monoclinic La2CuCoO6 [P21/c] | r²SCAN | total spin moment 0.00 μB per formula unit
AlSeBr [P21/c] | r²SCAN+rVV10 | total spin moment 0.00 μB per formula unit
tetragonal PaB4 [P4/mbm] | r²SCAN | total spin moment 0.00 μB per formula unit
monoclinic SnP2S6 [C2] | HSE06+D3 | total spin moment 0.00 μB per formula unit
pyroxmangite (MnSiO3) | r²SCAN+U | total spin moment 0.00 μB per formula unit
Eu2ZnH6 [P-3m1] | LDA+U (remark: another spin order may be lower) | total spin moment 13.99 μB per formula unit
orthorhombic SrIn4 [Imma] | r²SCAN | total spin moment 0.00 μB per formula unit
orthorhombic RuFeIr4 [Pmmm] | r²SCAN | total spin moment 2.65 μB per formula unit
monoclinic Ca2ScRuO6 [C2/m] | AM05 (remark: another spin order may be lower) | total spin moment 2.88 μB per formula unit
monoclinic K4IrS4 [C2/m] | TASK (remark: not the ground state) | total spin moment 3.00 μB per formula unit
tetragonal KBaLaTiO5 [P4/nmm] | r²SCAN | total spin moment 0.00 μB per formula unit
trigonal PbCdTeO6 [P-31c] | r²SCAN+rVV10 | total spin moment 0.00 μB per formula unit
SrLa3MgNiO8 [Cm] | r²SCAN+U (remark: the magnetic order is undecided) | total spin moment 0.00 μB per formula unit
monoclinic Fe3Pt [P2/m] | HSE (remark: another spin order may be lower) | total spin moment 9.52 μB per formula unit
Al4GeO8 [C2/m] | r²SCAN | total spin moment 0.00 μB per formula unit
orthorhombic Sr2Cu2VO5 [Immm] | PBE+U | total spin moment 0.49 μB per formula unit
tetragonal URu2Si2 [I4/mmm] | PBE+D3 (remark: in its own antiferromagnetic order) | total spin moment 0.00 μB per formula unit
trigonal RbBe2AlF8 [P-3] | r²SCAN0 | total spin moment 0.00 μB per formula unit
orthorhombic Sr2CO4 [Pnma] | r²SCAN | total spin moment 0.00 μB per formula unit
trigonal Ba6PtTi5O18 [P3m1] | HSE | total spin moment 0.00 μB per formula unit
Rb5RhSeO2 [P4/mmm] | LDA (remark: another spin order may be lower) | total spin moment 2.00 μB per formula unit
rhombohedral NaDyO2 [R-3m] | r²SCAN+rVV10 (remark: 4f moments left out) | total spin moment 0.00 μB per formula unit
hexagonal MoCr3H4 [P63/mmc] | r²SCAN | total spin moment 2.6 μB per formula unit
Dy3Cd8 [R-3m] | r²SCAN+rVV10 (remark: 4f moments left out) | total spin moment 0.00 μB per formula unit